Simulation summary

[DFT-r2SCAN] Ta4B4Sb (Immm): unit-cell volume = 496.8 Å³, number of atoms in the cell = 36
[EAM (force field)] NiTi3 (R-3m): conventional cell volume (hexagonal axes) = 194.7 Å³, number of atoms in the cell = 12, volume per atom = 16.22 Å³
[DFT-PBEsol] Mg5Gd (P2/m): unit cell volume (Z = 1) = 145.5 Å³
[PET-OMAD-S+D3(BJ) (machine-learned potential)] ScAlN2 (P3m1): cell volume = 48.00 Å³, number of formula units Z = 1, volume per atom = 12.00 Å³
[r²SCAN+rVV10] Sc3Sb2Se (P-3m1): unit cell volume (6 atoms) = 140.5 Å³, volume per atom = 23.42 Å³
[DFT (LDA)] Ca2Cu4SeS3 (Cm): unit cell volume = 334.1 Å³, number of formula units Z = 2
[DFT (LDA)] Zr2WGe6 (C222): unit cell volume (18 atoms) = 293.3 Å³
[DFT-PBEsol] Na2CuAsS4 (I-42m): volume of the unit cell = 357.7 Å³, number of atoms in the cell = 16
[DFT-r2SCAN] Ca3AgIn (Cmcm): unit cell volume = 600.6 Å³, number of formula units Z = 4
[DFT-r2SCAN] Ni2GaSi3 (P-4m2): cell volume = 79.80 Å³, number of atoms in the cell = 6
[DFT (LDA)] beta-GaS: unit cell volume = 165.0 Å³, number of formula units Z = 4
[DFT (LDA)] TiMoNiAl (F-43m): volume of the unit cell = 214.5 Å³, number of atoms in the cell = 16
[DFT-r2SCAN] BaSr2Sc4O9 (R-3m): volume of the unit cell (hexagonal axes) = 673.3 Å³, number of formula units Z = 3, volume per atom = 14.03 Å³
[SevenNet-l3i5 (machine-learned potential)] GaBiO4 (P3121): unit-cell volume = 308.1 Å³, number of formula units Z = 3
[PET-OMat-S (machine-learned potential)] ZrTiPb2 (Pmma): volume of the unit cell = 184.2 Å³, number of atoms in the cell = 8
[r²SCAN+U+rVV10] NaMnTiBr6 (P312): unit cell volume (Z = 1) = 250.5 Å³